Computed values

r2SCAN gives CaGe4O9 (C2) a C_v(50 K) of 34 J/(mol K), a C_v(100 K) of 99 J/(mol K), a C_v(200 K) of 193 J/(mol K), a C_v(298 K) of 248 J/(mol K), a C_v(600 K) of 315 J/(mol K) and a C_v(1000 K) of 336 J/(mol K).
PBEsol+DMFT gives V3Te4 (P63/m) a Sommerfeld constant of 40.607 mJ/(mol K²).
r2SCAN predicts that Hf2 N3 Nb1 (#12) has an energy above the convex hull of 73 meV atom⁻¹, an energy of cohesion of 7.24 eV/atom, a total density of states (TDOS) at E_F of 0.33 per eV per atom, a bare linear specific-heat coefficient γ_b of 4.62 mJ/(mol K²), a D_calc of 12.01 g cm⁻³ and an energy of formation including the spin-orbit interaction of -1.648 eV/atom.
r2SCAN gives calcium pyrovanadate (Ca2V2O7) (#2) a C_v(50 K) of 30 J/(mol K), a C_v(100 K) of 89 J/(mol K), a C_v(200 K) of 164 J/(mol K), a C_v(298 K) of 204 J/(mol K), a C_v(600 K) of 250 J/(mol K) and a C_v(1000 K) of 265 J/(mol K). In the lab, it shows a heat capacity of 208.8 J/(mol K) (296.03 K).
PBEsol+DMFT predicts that Ir1 N1 V3 (#221) (at the lattice parameters of Fe₃IrN) has a Sommerfeld constant of 10.240 mJ/(mol K²).
PET-OMAD-S (machine-learned potential) gives hcp Pb (P63/mmc) (started as hcp) an entropy S at T = 298.15 K of 66.06 J/(mol K). When Pb (cubic, Fm-3m) is measured, the standard entropy is 64.81 J/(mol K) (298 K).
PBEsol+DMFT predicts that Mn6 O1 (#162) (-1.5% axial strain in the [112̄0] direction) has a Sommerfeld constant of 36.477 mJ/(mol K²).
PBEsol+DMFT gives 2H-niobium ditelluride (NbTe2) (#194) a Sommerfeld constant of 10.437 mJ/(mol K²). Measurements on NbTe2 (C2/m) find a Sommerfeld coefficient of 3 mJ/(mol K²).
PBEsol predicts that Ga4C2SSe (I-4) has a frequency of the lowest Γ-point optical mode (negative values denote imaginary frequencies) of 102.5 cm⁻¹, an orientationally averaged electronic relative permittivity ε_r,∞ of 8.543, a mean linear thermal expansivity at room temperature of 5.843 ×10⁻⁶ K⁻¹, a macroscopic Grüneisen parameter at room temperature of 0.906, a constant-pressure heat capacity (Cp) at room temperature of 163.52 J/(mol K) and an entropy S at T = 298.15 K of 192.24 J/(mol K).
PBEsol+DMFT gives N1 V3 (#182) a Sommerfeld constant of 17.692 mJ/(mol K²).
r2SCAN gives Au1 In2 Pd1 Sr1 (#129) an energy above the convex hull of 21 meV atom⁻¹, an energy of cohesion of 3.48 eV/atom, a total density of states (TDOS) at E_F of 0.45 per eV per atom, a bare linear specific-heat coefficient γ_b of 5.30 mJ/(mol K²), a D_calc of 8.50 g cm⁻³ and an energy of formation including the spin-orbit interaction of -0.668 eV/atom.
r2SCAN+rVV10 predicts that Dy1 S2 Tl1 (#166) has a vibrational contribution to the entropy at 50 K of 31.6 J/(mol K), a vibrational contribution to the entropy at 100 K of 68.8 J/(mol K), a vibrational contribution to the entropy at 200 K of 124.0 J/(mol K), a vibrational contribution to the entropy at 298 K of 160.8 J/(mol K), a vibrational contribution to the entropy at 600 K of 228.4 J/(mol K) and a vibrational contribution to the entropy at 1000 K of 279.2 J/(mol K).